Computed values

formula, symmetry, case, functional, computed band gap [eV], observed
CuPd3Ca2Ge4, "P-4m2, No. 115", -, r2SCAN, 0.00, -
PoO(TeO3), Ima2, -, HSE06, 3.95, -
AlGa2ScN4, "P-42m, No. 111", -, PBEsol, 2.53, -
Cr2AsN, Pmmn, -, HSE06, 0.24, -
SnCdK2S4, "C2, No. 5", uniaxial strain ∥ [010]: +0.8%, TASK, 3.30, unstrained SnCdK2S4 (monoclinic): band gap = 2.2 eV
NiPbTl2O6, "C2, No. 5", -, HSE06, 0.36, -
MnNaI4, "C2/m, No. 12", -, HSE06, 0.00, -
CuAs4S3Cl, Pbcm, -, HSE06, 2.33, -